At the Boltzmann equation in PET-MAD, on a structure that the potential relaxed and DFT didn't level, CaZr2Ge2B2O12 (space group R-3) (temperature: 300) shows a mean lattice thermal conductivity at 300 K by the Boltzmann equation in a learned potential of 7.89 W/(m K), a lattice thermal conductivity in its best direction at 300 K by the Boltzmann equation in a learned potential of 9.62 W/(m K), a lattice thermal conductivity in its worst direction at 300 K by the Boltzmann equation in a learned potential of 4.44 W/(m K), a ratio of the best direction's lattice thermal conductivity to the worst's at 300 K by the Boltzmann equation in a learned potential of 2.16, a mean lattice thermal conductivity with one isotope of each element at 300 K by the Boltzmann equation in a learned potential of 8.03 W/(m K) and a mean width of the phonons, as a share of their frequency, at 300 K by the Boltzmann equation in a learned potential of 1.35 %.